| crystal | space group | functional | result |
|---|---|---|---|
| ordered Si0.5Ge0.25Sn0.25 | P3m1 | GGA-PBEsol | conventional cell volume 192.1 Å³; number of atoms in the cell 8 |
| PbZn26Te27 | F-43m | r²SCAN+rVV10 | conventional cell volume 6199 Å³; number of formula units Z 4; volume per atom 28.70 Å³ |
| Mn2KO4 | C2/m | GGA-PBE | conventional cell volume 188.3 Å³; number of formula units Z 2 |
| HfMg2SiO6 | R3 | GGA-PBE | conventional cell volume (hexagonal axes, Z = 3) 308.2 Å³ |